With PET-OMat-S (machine-learned potential), we obtain for PdPtSi [No. 216] a volume of the conventional unit cell of 188.2 Å³ and a number of formula units Z of 4.